GeSe monolayer supported on Zn(0001) was studied in r2SCAN+rVV10 with HSE06 band edges (remark: this method failed a lab check: a barrier's change between two contacts, against spectra), where its electron barrier equals 0.764 eV and its hole barrier equals 1.107 eV.

Nb(110) deposited on NaCl(110) was studied in r2SCAN+rVV10 with HSE06 band edges, where its electron barrier equals 1.42 eV.

ScSi on Si(001), with segregated Ge was studied in r2SCAN with HSE06 band edges (remark: this method failed its lab check), where its electron barrier equals 0.25 eV and its hole barrier equals 0.86 eV.

a NiZn contact on Si(110) was studied in r2SCAN with HSE06 band edges (remark: this method failed its lab check), where its electron barrier equals 0.49 eV and its hole barrier equals 0.63 eV.

Within r2SCAN+rVV10 with HSE06 band edges, orthorhombic Ni<sub>2</sub>Ge(001) deposited on tetragonal InGaSb<sub>2</sub>(112) [zincblende (110)] (remark: this method failed a lab check: a barrier's change between two metals on one substrate) is found to have an electron barrier of -0.15 eV and a hole barrier of 0.27 eV.

Au(001) deposited on baddeleyite-structured ZrO<sub>2</sub>(−111) was studied in r2SCAN+rVV10 with HSE06 band edges, where its electron barrier equals 1.83 eV. When Au on ZrO2 is measured, the Schottky barrier for electrons is 3.5 eV (ALD film on (100) Si, internal photoemission).

cubic FeCo(110) deposited on perovskite YScO<sub>3</sub>(001) was studied in r2SCAN+rVV10 with HSE06 band edges (remark: this method failed a lab check: a barrier's change between two metals on one substrate), where its electron barrier equals 3.11 eV and its hole barrier equals 3.19 eV.

cubic SrHg(100) deposited on kesterite Cu<sub>2</sub>ZnSnS<sub>4</sub>(100) was studied in r2SCAN+rVV10 with HSE06 band edges (remark: this method failed a lab check: a barrier's change between two metals on one substrate), where its electron barrier equals -0.00423 eV and its hole barrier equals 1.33 eV.

Within r2SCAN with hybrid band edges, an a-Ho<sub>2</sub>Mg<sub>2</sub>O<sub>5</sub> gate dielectric on MoSe<sub>2</sub> monolayer (remark: a learned potential made the glass; this method failed its lab check; 4f levels left out) is found to have an electron barrier of 3.032 eV and a hole barrier of 0.902 eV.

Within r2SCAN+rVV10 with HSE06 band edges, Rh(111) deposited on MgO(001) is found to have an electron barrier of 3.85 eV.

fcc Au(111) deposited on InSe(0001) [P6<sub>3</sub>/mmc] was studied in r2SCAN+rVV10 with HSE06 band edges (remark: this method failed a lab check: a barrier's change between two metals on one substrate), where its electron barrier equals -0.0428 eV and its hole barrier equals 1.16 eV.

Within r2SCAN+rVV10 with HSE06 band edges, hexagonal Mg(10-11) deposited on orthorhombic YF<sub>3</sub>(010) (remark: this method failed a lab check: a barrier's change between two metals on one substrate) is found to have an electron barrier of 2.47 eV and a hole barrier of 7.85 eV.

Within r2SCAN with HSE06 band edges, a ScSi contact on InAs(110) (remark: this method failed a lab check: a barrier's change between two contacts on one III–V crystal; this method failed a lab check: a barrier's change between two nitrides or other such compounds on Si or Ge) is found to have an electron barrier of -0.38 eV and a hole barrier of 0.63 eV.

Within r2SCAN with HSE06 band edges, a Fe<sub>3</sub>Ge contact on ZnO(0001) (remark: this method failed its lab check) is found to have an electron barrier of -0.32 eV and a hole barrier of 2.82 eV.

Within r2SCAN+rVV10 with HSE06 band edges, Fm-3m Co2MnGe(100) on P21/c Ca3WO6(001) (remark: this method failed a lab check: a barrier's change between two metals on one substrate) is found to have an electron barrier of 0.314 eV and a hole barrier of 4.31 eV.

I4/m Ta4N5(001) on F-43m CdTe(110) was studied in r2SCAN+rVV10 with HSE06 band edges (remark: this method failed a lab check: a barrier's change between two metals on one substrate), where its electron barrier equals 0.374 eV and its hole barrier equals 0.917 eV.

Within r2SCAN+rVV10 with HSE06 band edges, Pm-3n V3Sb(100) on P42/mnm MgF2(110) (remark: this method failed a lab check: a barrier's change between two metals on one substrate) is found to have an electron barrier of 2.20 eV and a hole barrier of 7.43 eV.

Within r2SCAN with hybrid band edges, an a-Y<sub>0.7</sub>Mg<sub>0.3</sub>O<sub>1.35</sub> gate dielectric on GaN (remark: a learned potential made the glass; this method failed a lab check: barrier for electrons) is found to have an electron barrier of 1.364 eV.

Within r2SCAN+rVV10 with HSE06 band edges, C15 MgCu<sub>2</sub>(100) deposited on orthorhombic GeSe(001) (remark: this method failed a lab check: a barrier's change between two metals on one substrate) is found to have an electron barrier of 0.66 eV and a hole barrier of 0.68 eV.

La in place of Ni at the interface of NiSi0.5Ge0.5(010) on Si0.5Ge0.5(001) (1.62×10¹⁴ per cm²) was studied in HSE06 (remark: another sort of site lies lower; a nearly equal site gives another shift; an idealized interface; the same calculation in r2SCAN failed its lab check), where its electron barrier equals 0.74 eV and its hole barrier equals 0.18 eV.

Pt(111) deposited on Li<sub>2</sub>CO<sub>3</sub>(001) was studied in r2SCAN+rVV10 with HSE06 band edges, where its electron barrier equals 4.98 eV.

RuAl(110) on Al2O3(100) (β-gallia structure) was studied in r2SCAN+rVV10 with HSE06 band edges, where its electron barrier equals 2.73 eV.

an Y<sub>3</sub>Si<sub>5</sub> contact on Si(110) was studied in r2SCAN with HSE06 band edges, where its electron barrier equals 0.417 eV and its hole barrier equals 0.702 eV.

Within r2SCAN with HSE06 band edges, a Ru contact on ZnS(110) (remark: this method failed a lab check: a barrier's change between two contacts on one III–V crystal; this method failed a lab check: a barrier's change between two nitrides or other such compounds on Si or Ge) is found to have an electron barrier of 1.34 eV and a hole barrier of 2.02 eV.